PET-OMat-S (machine-learned potential) run on Ce4Pt3AuIn2 (Amm2) finished: unit cell volume = 474.7 Å³, number of formula units Z = 2
r2SCAN meta-GGA run on MgBF₄I (C2/c) finished: conventional cell volume (28 atoms) = 475.7 Å³, volume per atom = 16.99 Å³
DFT (PBEsol) run on Ti₂Hf₂N₄SO (Amm2) finished: cell volume V (20 atoms) = 334.5 Å³
AM05 run on TiNbMoAl (P4mm) finished: cell volume (Z = 1) = 64.25 Å³, volume per atom = 16.06 Å³